Calculations on U2Tc3Si5 [P4/mnc] with r²SCAN yield a B_0 of 163 GPa. With r2SCAN+U, we obtain for CoMnTeO6 [P4_2nm, tetragonal] a B_0 of 203 GPa. With GGA-PBEsol, we obtain for Ti5TaAl2C4 [P-3m1, trigonal] a B_0 of 174 GPa. Calculations on Sr2RhTeO6 [C2/m, monoclinic] with r²SCAN yield a B_0 of 123 GPa. Calculations on BaGaF6 [R-3m, rhombohedral] with r²SCAN yield a B_0 of 61 GPa. Calculations on Cd3Zn2TeSe4 [C2, monoclinic] with r2SCAN+rVV10 yield a B_0 of 56 GPa. Calculations on VW2MnB4 [Pmm2, orthorhombic] with r²SCAN yield a B_0 of 301 GPa. With r²SCAN, we obtain for ZnTi(SO4)3 [R3c] a B_0 of 69 GPa. With PET-MAD-S 1.6 (machine-learned potential), we obtain for MgZr4N5 [Immm, orthorhombic] a B_0 of 216 GPa. With r²SCAN, we obtain for Ba3Dy4O9 [R32, rhombohedral] a B_0 of 113 GPa. With r2SCAN+rVV10, we obtain for AsP14S2 [Pc, monoclinic] a B_0 of 30 GPa. With PBE, Reuss's bound, as under hydrostatic pressure, we obtain for zircon-type TbPO4 a B_0 of 129 GPa.